Simulation summary

## Ca1 Ge2 Ir1 Pt1 (I-4m2, no. 119)
r2SCAN results
Fermi-level density of states g(E_F) in the presence of SOC: 0.34 per eV per atom